First-principles data

Np3O8F2 (space group P-1) by r2SCAN+rVV10 => hull distance 73 meV per atom, E_coh per atom 6.01 eV/atom, density 6.98 g/cm³, heat of formation with spin-orbit effects included -3.027 eV/atom
triclinic Li₅Mn₃Fe₂O₁₀ (space group P-1) by r2SCAN+U => hull distance 38 meV per atom, density 4.29 g/cm³
Lu2NiMnO6 (space group P21/c) by r2SCAN+U => hull distance 0.0 meV per atom, density 8.83 g/cm³
triclinic ZnCoF₅ (space group P-1) by r2SCAN+U => hull distance 33 meV per atom, density 4.27 g/cm³
orthorhombic Ce₂CuSbS₅ (space group Ima2) by r2SCAN => hull distance 29 meV per atom, E_coh per atom 4.71 eV/atom, density 5.44 g/cm³, heat of formation with spin-orbit effects included -1.463 eV/atom
orthorhombic cadmium metaphosphate (CdP₂O₆) (space group P2₁2₁2₁) by r2SCAN => hull distance 19 meV per atom, E_coh per atom 4.92 eV/atom, density 3.83 g/cm³; vs observed: density = 3.88 g/cm³ (orthorhombic, X-ray diffraction)
monoclinic C₆H₁₀N₄ (space group P2₁/c) by r2SCAN+rVV10 => hull distance 173 meV per atom, E_coh per atom 4.51 eV/atom, density 1.47 g/cm³
orthorhombic K₂ReN₃ (space group Cmcm) by r2SCAN => hull distance 48 meV per atom, E_coh per atom 4.38 eV/atom, density 4.16 g/cm³, heat of formation with spin-orbit effects included -0.428 eV/atom